{"compound": "CdMnBr4", "space_group": "R-3m", "method": "r2SCAN+rVV10", "calculated E_g (direct) [eV]": 2.97}